DFT results

SrAl$_{2}$O(BO$_{3}$)$_{2}$ (#167) by DFT (r2SCAN) → conventional cell volume (hexagonal axes, 72 atoms) 1004 Å³